Computed values

With SCAN+rVV10, we obtain for tetragonal MgCoGe (magnesium cobalt germanide) (P4/nmm) a calculated E_gap of 0.00 eV.